HSE06+SOC gives holes in Sr3Ga2P4 (C2/c) a 900 K Seebeck coefficient when doped to 1e+18 carriers per cubic centimeter of 561 uV/K, a 900 K Seebeck coefficient when doped to 1e+19 carriers per cubic centimeter of 365 uV/K, a 900 K Seebeck coefficient when doped to 1e+20 carriers per cubic centimeter of 186 uV/K and a 900 K Seebeck coefficient when doped to 1e+21 carriers per cubic centimeter of 80 uV/K. HSE06+SOC predicts that free carriers (electrons) in CdS (R3m) has a 900 K Seebeck coefficient when doped to 1e+18 carriers per cubic centimeter of -416 uV/K, a 900 K Seebeck coefficient when doped to 1e+19 carriers per cubic centimeter of -226 uV/K and a 900 K Seebeck coefficient when doped to 1e+20 carriers per cubic centimeter of -81 uV/K.